[DFT-r2SCAN] BaIrSn5 (P4/mmm): maximum ρλ over the transport axes = 33.8 ×10⁻¹⁶ Ω m²
[r2SCAN+rVV10] Ba3PtAs4 (Immm): absorption cross section per particle volume (C_abs/V) for a small sphere immersed in water, 400 to 700 nm = 8.3 μm²/μm³, absorption cross section per particle volume (C_abs/V) for a small sphere immersed in water, 700 to 1350 nm = 3.1 μm²/μm³
[DFT-r2SCAN] Mg2Pt4CuSi3 (P-4m2): number of 5d electrons per platinum atom in filled states = 9.1, band center ε_5d − EF of occupied Pt states = -4.55 eV, number of 3d electrons per copper atom in filled states = 9.7, band center ε_3d − EF of occupied Cu states = -2.99 eV, number of 3p electrons per silicon atom in filled states = 3.1, band center ε_3p − EF of occupied Si states = -4.60 eV
[DFT-r2SCAN] Ni2BiS (nickel bismuth sulfide) (I-42d, tetragonal): spectral width of the indefinite-permittivity range = 0.00 eV, average imaginary part of the interband relative permittivity (800–2500 nm) = 40
[DFT-r2SCAN] intermetallic Nb2NiRh (P4/mmm, tetragonal): magnitude of the Ni quadrupole coupling constant = 6.69 MHz, highest-frequency Ni NQR line = 3.35 MHz, electric field gradient Vzz at Rh = 0.43 ×10²¹ V/m², quadrupole asymmetry parameter for rhodium = 0.00
[DFT-r2SCAN] TiRe4N3 (titanium rhenium nitride) (P-6m2, hexagonal): rigidity modulus = 237 GPa, Young's modulus E = 590 GPa
[DFT-r2SCAN] intermetallic BaPdAg2In (Imm2, orthorhombic): electric field gradient Vzz at Ba = 5.28 ×10²¹ V/m², quadrupole asymmetry parameter for barium = 0.42, magnitude of the Ba quadrupole coupling constant = 30.1 MHz, highest-frequency Ba NQR line = 15.5 MHz, electric field gradient Vzz at Pd = -4.50 ×10²¹ V/m², quadrupole asymmetry parameter for palladium = 0.51
[r2SCAN+rVV10] MgHgSn2P4 (I-4), at 300 K: a-axis lattice thermal conductivity = 4.8 W/m-K, lattice thermal conductivity along the b axis = 4.8 W/m-K, lattice thermal conductivity along the c axis = 3.9 W/m-K
[DFT-r2SCAN] intermetallic ZrVZn (Pmma, orthorhombic): atomic volume = 16.7 Å3/atom
[DFT-r2SCAN] intermetallic Hf5FeCo4 (P4/mmm, tetragonal): stiffness coefficient c11 = 273 GPa, stiffness coefficient c12 = 90.4 GPa, stiffness coefficient c13 = 91.1 GPa, stiffness coefficient c33 = 275 GPa, stiffness coefficient c44 = 77.5 GPa, stiffness coefficient c66 = 78.4 GPa
[DFT-HSE06] YCrF5 (yttrium chromium fluoride) (P2_1/c, monoclinic): computed energy gap = 4.37 eV
[DFT-HSE06] Cs3HSe (Pmmn): computed energy gap = 3.37 eV
[DFT-r2SCAN] AgB2Ba2O6 (C2/m, monoclinic): hull distance = 0.0 meV per atom, atomisation energy per atom = 5.79 eV per atom, D_calc = 5.28 g/cm^3
[DFT-r2SCAN] Na2AsS2 (C2/m): ε1 at 633 nm = 3.2, imaginary permittivity ε″ at 633 nm = 0.29
[DFT-HSE06] Cs3TaS2Se2 (Fmm2), +1% biaxial strain in the (001) plane: lowest Γ-point phonon frequency excluding acoustic modes (imaginary reported as negative) = 32.60 1/cm
[DFT-r2SCAN] Np2AsN2 (P-3m1): electric field gradient Vzz at As = 1.41 ×10²¹ V/m², quadrupole asymmetry parameter for arsenic = 0.62, magnitude of the As quadrupole coupling constant = 10.6 MHz, highest-frequency As NQR line = 5.61 MHz, electric field gradient Vzz at N = -0.12 ×10²¹ V/m², quadrupole asymmetry parameter for nitrogen = 0.51
[DFT-r2SCAN] intermetallic LaCo3Ga2 (10-10) surface (P6/mmm, hexagonal), terminated by a half layer of Co over Co: half the trace of the surface stress tensor (tensile positive) = 0.3 N/m
[r2SCAN+rVV10] Pb3Pa2Se8 (lead protactinium selenide) (C2/m, monoclinic): ΔEf = -1.04 eV per atom
[r2SCAN+rVV10] Fd-3m ZnGa2O4(100) on Fd-3m Ge(100): shortest interatomic distance across the interface = 1.75 Å, interface dipole (ID) = 1.06 eV
[DFT-r2SCAN] Sc4Ag3In (R-3m): rigidity modulus = 32.5 GPa, Young's modulus E = 86.5 GPa, Poisson's ratio = 0.33, D_calc = 6.24 g/cm^3, bulk modulus of elasticity = 84.8 GPa, elastic anisotropy index Aᵁ = 1.9
[DFT-r2SCAN] intermetallic YScInAl (F-43m, cubic): ΔEf = -0.46 eV per atom
[r2SCAN+rVV10] Ta3TeIBr6 (P3m1): electron effective mass in the ab plane = 9.3 m_0, me*[001] = 1.0 m_0
[r2SCAN+rVV10] alpha-Hg2MoO4 (C2/c, monoclinic): atomic volume = 15.9 Å3/atom
[PBE0] HfO2 (hafnium oxide) (Pca2_1, orthorhombic), Ti–F defect pair (Ti_Hf–F_O): charge-state transition level (2+/+) referenced to the VBM = 0.88 eV, charge-state transition level (+/0) referenced to the VBM = 3.74 eV, charge-state transition level (0/-) referenced to the VBM = 5.29 eV